{"formula": "film of trigonal Ta2C(0001) on hexagonal MoTe2(0001)", "xc": "r²SCAN+rVV10", "remark": "this method failed a lab check: work of separation", "ideal work of separation [J/m²]": 1.71}
{"formula": "LuNiAl2", "sg": "Cmcm", "xc": "r2SCAN", "vibrational Helmholtz energy A_vib at 50 K [meV atom⁻¹]": 39, "vibrational Helmholtz energy A_vib at 100 K [meV atom⁻¹]": 36, "vibrational Helmholtz energy A_vib at 200 K [meV atom⁻¹]": 21, "vibrational Helmholtz energy A_vib at 298 K [meV atom⁻¹]": -4, "vibrational Helmholtz energy A_vib at 600 K [meV atom⁻¹]": -123, "vibrational Helmholtz energy A_vib at 1000 K [meV atom⁻¹]": -339}
{"formula": "Al17O21N3", "sg": "P1", "case": "O self-interstitial", "xc": "r²SCAN with HSE06 band edges", "remark": "further charges may be stable", "(0/−1) charge transition level above the VBM [eV]": 3.05, "(0/−1) charge transition level below the CBM [eV]": 2.82, "(−1/−2) charge transition level above the VBM [eV]": 3.19, "(−1/−2) charge transition level below the CBM [eV]": 2.68}
{"formula": "orthorhombic As2O5(110)/orthorhombic RuGa2(010)", "xc": "r²SCAN+rVV10 with HSE06 band edges", "valence band discontinuity ΔEv (positive if higher in the film) [eV]": -3.64, "conduction band discontinuity ΔEc (positive if higher in the film) [eV]": -0.44}
{"formula": "hexagonal Ge2Sb2Te5", "sg": "P-3m1", "case": "holes", "xc": "r²SCAN with spin–orbit coupling", "remark": "The undoped crystal's own electrons and holes change the coefficient by 10 μV/K or more up to 10¹⁸ per cm³ at 300 K, up to 10¹⁹ at 600 K and up to 10²⁰ at 900 K, and the second set's often at heavier doping and lower temperature too. Those values hang on the gap, and on giving electrons and holes the same relaxation time. r2SCAN usually makes a gap too narrow. HSE06 gives these bands a gap of 0.25 eV", "thermoelectric power (TEP) at 300 K with doping of 1e+18 per cubic centimetre [uV/K]": 184, "thermoelectric power (TEP) at 300 K with doping of 1e+19 per cubic centimetre [uV/K]": 138, "thermoelectric power (TEP) at 300 K with doping of 1e+20 per cubic centimetre [uV/K]": 112}
{"formula": "CuAl2Cr3Se8", "sg": "R3m", "case": "at 600 K", "xc": "r2SCAN", "phonon thermal conductivity along the a axis [W m⁻¹ K⁻¹]": 4.2, "κph ∥ b [W m⁻¹ K⁻¹]": 4.2, "lattice thermal conductivity κl in the c direction [W m⁻¹ K⁻¹]": 4.0}
{"formula": "film of P-Ti3AlC(100) on B1 MgO(100)", "xc": "r²SCAN+rVV10", "closest atomic contact across the interface [Å]": 2.19, "interface dipole Δ [eV]": 2.55}
{"formula": "AgPO2F2", "sg": "C2/c", "xc": "r2SCAN", "4d-projected electron count per Ag site in the occupied bands": 9.9, "centre of gravity of the occupied Ag 4d states with respect to the top of the valence band [eV]": -1.56, "3p-projected electron count per P site in the occupied bands": 1.0, "centre of gravity of the occupied P 3p states with respect to the top of the valence band [eV]": -6.99, "2p-projected electron count per O site in the occupied bands": 5.0, "centre of gravity of the occupied O 2p states with respect to the top of the valence band [eV]": -4.27}